- Cu3Mn3O8 (R-3m): r2SCAN+U calculated band gap in the semiconducting spin channel 2.25 eV
- MgNbPd₂ (#123): r²SCAN elastic shear modulus 68.5 GPa, tensile modulus 177 GPa, negative ratio of transverse to axial strain 0.30, mass density 8.66 g/cm³, bulk modulus under hydrostatic loading 144 GPa, elastic anisotropy index Aᵁ 0.70
- Sc₃Rh₅ (#65): r²SCAN 400–700 nm absorption cross section per volume of a sphere in water in the small-particle limit 15 μm²/μm³, 700–1350 nm absorption cross section per volume of a sphere in water in the small-particle limit 5.1 μm²/μm³
- BaGeO3 (P212121), K on Ba's site: r2SCAN with HSE06 band edges ZPL (e⁻ capture at q = 0) 3.97 eV, relaxation energy E_rel (electron capture, initial charge 0) 1.25 eV, average phonon energy ⟨ħω⟩ for electron trapping at a defect of charge 0 52 meV, lower-bound Huang-Rhys factor for capture of an electron by the defect with charge 0 23.9, classical nonradiative multiphonon (NMP) barrier for electron capture in charge state 0 1.48 eV, emission peak energy for radiative electron capture in charge state 0 2.72 eV
- Cu2ZnSiSe4 (Pmn21): r²SCAN (remark: signs depend on the cell's orientation) r33^el -2.52 pm/V, r23^el 0.64 pm/V, r42^el 0.63 pm/V, r51^el 0.13 pm/V, r13^el 0.14 pm/V
- NaGaSTe (Cc): r²SCAN B_0 29 GPa
- ZnF₂ (110) deposited on HgCdTe₂ (001) [zincblende (100)]: r2SCAN+rVV10 interfacial work of separation 0.305 J m-2, minimum atom–atom distance between film and substrate 2.59 Å, interface dipole potential -0.0362 eV
- HfCoAs (#62): HSE06+SOC intrinsic charge-carrier density (n_i, 300 K) 6.6e+19 cm^-3, intrinsic charge-carrier density (n_i, 600 K) 1.5e+20 cm^-3, intrinsic charge-carrier density (n_i, 900 K) 3e+20 cm^-3
- SrZnOSe (#186): rev-vdW-DF2 calculated minimum direct band gap 1.94 eV
- HfCu₃ (#221), in the unit cell of VCu₃: PBEsol (remark: without LO-TO splitting) top zone-centre optical mode 246 cm-1
- Y₂SiTe (#166): r2SCAN+rVV10 net spin moment 0.00 μB/atom
- BaTiNiAs₂ (#119): r²SCAN stiffness coefficient c11 126 GPa, stiffness coefficient c12 42.7 GPa, stiffness coefficient c13 47.2 GPa, stiffness coefficient c33 97.3 GPa, stiffness coefficient c44 31.7 GPa, stiffness coefficient c66 38.4 GPa
- amorphous SiC₀.₀₈₁N₀.₂₇ (2.203 g/cc): r2SCAN+rVV10 (remark: a learned potential made the glass) tensile modulus 119.423 GPa, bond length (mean) 2.140 Å, formation energy -0.056 eV per atom, calculated pressure -5.833 GPa
- Na₃Mg₂SbS₆ (#12): HSE06 calculated minimum direct band gap 2.12 eV, calculated E_gap with SO coupling 2.01 eV, calculated SOC-corrected minimum direct gap 2.12 eV
- Ba₃Sb₂O₈ (#166), -1.2% biaxial strain parallel to (0001): r²SCAN lowest optical-branch frequency at the BZ center (negative for an imaginary mode) -48.91 cm-1
- Pt5PdGe3 (Amm2): PET-OMat-S (machine-learned potential) arithmetic mean of the Voigt and Reuss shear moduli 27.30 GPa, aggregate Young's modulus Y (VRH) 77.78 GPa, Poisson's ratio ν_H in the Hill approximation 0.425, speed of sound (longitudinal, polycrystalline) 3.705 km s⁻¹, polycrystalline transverse sound velocity 1.341 km s⁻¹, Debye temperature (elastic) 180.7 K
- Ba(IO₃)₂ (#15): r²SCAN energy above the convex hull 0.0 meV/atom, atomization energy per atom 3.54 eV per atom, mass density 4.81 g/cm³, formation energy with SOC -1.126 eV per atom; vs experimental value: density = 5.23 g/cm³ (293 K), formation enthalpy = -997.5 kJ/mol (298 K)
- AuTi₃N₂ (#194): r²SCAN electric field gradient (EFG) V_zz at nitrogen nuclei 0.09 ×10²¹ V/m², EFG asymmetry (N) 0.00, N NQCC (absolute value) 0.044 MHz, maximum nitrogen nuclear quadrupole resonance (NQR) frequency 0.033 MHz
- Tl2SnS3 (C2/m): r2SCAN+rVV10 m_e* along b 0.27 m_0, conduction-band effective mass at 9° from the c axis 0.38 m_0, electron effective mass at 9° from the normal to the bc plane 0.59 m_0
- rock-salt InN, -0.8% biaxial strain parallel to (110): HSE06 lowest optical-branch frequency at the BZ center (negative for an imaginary mode) 282.3 cm-1
- ordered Zr₂Se₀.₂₅S₀.₇₅ (#44): r²SCAN average bond length from Se to its 6 closest atoms 2.730 Å
- CdMnO₃ (#62): r2SCAN+U (remark: the magnetic order is undecided) maximum local moment m_max 2.71 μ_B, μ_0M 0.68 T, energy of the lowest non-ferromagnetic order relative to the ferromagnetic state 1 meV per magnetic atom
- MnAl2WO8 (Cmmm): r2SCAN+U shifted to the HSE06 gap calculated absorption onset relative to the band gap 0.66 eV, direct-transition absorption onset at α = 10 × 10⁴ cm⁻¹ 3.75 eV, α_dir(589 nm) 0.00 per μm, ideal solar cell efficiency η (thickness L = 0.5 μm, direct absorption) 4.6 %
- AgGa4Al (C2/c): r²SCAN hyperbolic bandwidth 0.00 eV, interband ε_2 averaged over 800–2500 nm 87